Computed values

r²SCAN run on Rh₂PtBiO₆ [No. 65] finished: E_f = -0.98 eV atom⁻¹
r²SCAN+U run on VAlSr₂O₅ [No. 46], at 600 K finished: ω at 50% κ_ph accumulation (100 nm grains) = 73 cm-1, ω at 90% κ_ph accumulation (100 nm grains) = 431 cm-1
r²SCAN run on Sn₃Pt₂PdY₃ [No. 189] finished: density of states at the Fermi level with spin-orbit coupling = 0.31 per eV per atom
r²SCAN run on columbite-type magnesium metavanadate [No. 60], neutral Mg vacancy (Vac(Mg)), Mg-rich finished: change in net magnetisation = 0.0 μ_B
r²SCAN+U run on RbMnO2 [P-1], (100) surface, ending in Rb over Rb and Rb, from the bulk band edges finished: surface electron affinity (EA) = -0.41 eV
PBEsol run on Rb2Ag2ThS4 [C2/m] finished: Debye temperature from elastic constants = 212.1 K
r²SCAN+rVV10 run on non-crystalline (Y₂O₃)₀.₂₅₈(ZrO₂)₀.₄₇₈(HfO₂)₀.₂₆₄ (remark: a learned potential made the glass) finished: harmonic heat capacity at 100 K = 0.163 J g⁻¹ K⁻¹, harmonic heat capacity at 150 K = 0.249 J g⁻¹ K⁻¹, harmonic heat capacity at 200 K = 0.315 J g⁻¹ K⁻¹, harmonic heat capacity at 250 K = 0.362 J g⁻¹ K⁻¹, harmonic heat capacity at 300 K = 0.395 J g⁻¹ K⁻¹, harmonic heat capacity at 400 K = 0.436 J g⁻¹ K⁻¹
PET-OMat-S (machine-learned potential) run on CdZnTe2 [Pmm2], +2% biaxial strain in the (001) plane, other dimensions held finished: frequency of the lowest Γ-point optical mode (negative values denote imaginary frequencies) = 29.67 cm-1
r²SCAN+rVV10 with HSE06 band edges run on As₂Se₂S [No. 12], S vacancy (VS) (remark: further charges may be stable; From another starting structure this defect rearranged the whole cell, so a lower form exists, its energies are upper limits, and its levels may be wrong) finished: zero-phonon transition energy for electron capture by the q = +2 defect = 0.56 eV, Franck–Condon shift for electron capture at charge +2 = 0.36 eV, mean phonon energy of the q → q − 1 electron-capture transition with q = +2 = 18 meV, lower-bound estimate of the Huang–Rhys parameter S for electron trapping in charge state +2 = 20.1, classical NMP barrier (e⁻ capture, initial charge state +2) = 0.03 eV
r²SCAN+rVV10 run on Tl₂K₂Se₂S [No. 12] finished: energy separation between the two highest valence bands = 1.03 eV
r²SCAN with HSE06 band edges run on Ir₂Si on Si(110), with segregated Hf (remark: this method failed its lab check) finished: n-type SBH = 0.77 eV, p-type SBH = 0.35 eV
r²SCAN run on Pd₁₅MnTi₄ [No. 123] finished: density of states at the Fermi energy = 0.22 per eV per atom